Simulation summary

Task: estimate the rigid-ion Morse (force field) result for CaO in No. 194.
Answer: ΔE relative to the B1 phase 170.9 meV atom⁻¹